crystal; space group; theory; result
CaN2Ti; Pna2_1; r2SCAN; "conventional cell volume 234.6 Å³; number of atoms in the cell 16; volume per atom 14.66 Å³"
zinc-blende GeSi; -; GFN1-xTB (tight binding); "conventional cell volume 185.1 Å³; number of formula units Z 4"
C8NbSi7; R3m; PBE; "conventional cell volume (hexagonal axes) 526.5 Å³; number of atoms in the cell 48; volume per atom 10.97 Å³"
AlFeLi2O4; I-42m; r2SCAN; conventional cell volume (16 atoms) 166.1 Å³
NbO6PbSr2; P4/mmm; PBE; "conventional cell volume 153.9 Å³; number of atoms in the cell 10"
CdF6Pd; R-3; r2SCAN; "conventional cell volume (hexagonal axes, Z = 3) 324.2 Å³; volume per atom 13.51 Å³"
Ba3NiO4; P4/mbm; r²SCAN+U; "conventional cell volume 288.3 Å³; number of formula units Z 2; volume per atom 18.02 Å³"
Ga2AsSb; P3m1; WC; "conventional cell volume 206.1 Å³; number of formula units Z 2"
Cr3Si4Ta; R3; MACE-MPA-0 (machine-learned potential); "conventional cell volume (hexagonal axes) 323.8 Å³; number of formula units Z 3; volume per atom 13.49 Å³"
TiCo6Sn6; P6/mmm; PBEsol; conventional cell volume (Z = 1) 198.8 Å³
cubic vacancy-ordered double perovskite I6Rb2Te; -; r²SCAN+rVV10; conventional cell volume (Z = 4) 1552 Å³
O4WZn; C2/c; r²SCAN+rVV10; conventional cell volume (Z = 4) 282.6 Å³
Fe6GeSn; P4/mmm; r2SCAN; "conventional cell volume 104.8 Å³; number of atoms in the cell 8"
AlPt3; Pm-3m; PBEsol; "conventional cell volume 58.13 Å³; number of formula units Z 1; volume per atom 14.53 Å³"
InGa3; Pmc21; r2SCAN; conventional cell volume (8 atoms) 172.2 Å³
MnNbO6P2; P1; r²SCAN+U+rVV10; "conventional cell volume 982.4 Å³; number of formula units Z 8; volume per atom 12.28 Å³"
Ge2S5Sb2; Cm; LDA; conventional cell volume (18 atoms) 396.8 Å³
Ca4O6Pt; R-3c; r2SCAN; "conventional cell volume (hexagonal axes) 842.8 Å³; number of formula units Z 6"
Ni12OsTa7Te12; P2/m; r²SCAN+rVV10; "conventional cell volume 1257 Å³; number of formula units Z 2"
CuMg30CrO32; P4/mmm; r²SCAN+U; conventional cell volume (Z = 1) 596.5 Å³
Br4Si; C2/c; r²SCAN+D3(BJ); "conventional cell volume 669.7 Å³; number of formula units Z 4"
C5Si; P-3m1; PBEsol; "conventional cell volume 86.16 Å³; number of formula units Z 2"
half-Heusler AlLiSn; F-43m; r2SCAN; "conventional cell volume 263.5 Å³; number of atoms in the cell 12"
CuInO; Cmme; SevenNet-0 (machine-learned potential); "conventional cell volume (Z = 4) 210.9 Å³; volume per atom 17.57 Å³"